Computed values

- monoclinic Ca3SrSiGeO8 in C2: DFT (r2SCAN) calculated electronic band gap 4.50 eV
- cubic Re3Si (rhenium silicide) in Fm-3m: HSEsol calculated electronic band gap 0.00 eV